{"formula": "KSnBr3", "sg": "Cmcm", "xc": "r2SCAN+rVV10", "me* (DOS) [m_0]": 1.1, "effective density of states at the conduction band edge at room temperature [cm⁻³]": 2.7e+19, "spacing of the two lowest CBs [eV]": 0.00, "hole effective mass mp* [m_0]": 0.61, "hole density-of-states effective mass [m_0]": 0.98, "hole effective density of states (Nv) at room temperature [cm⁻³]": 2.4e+19}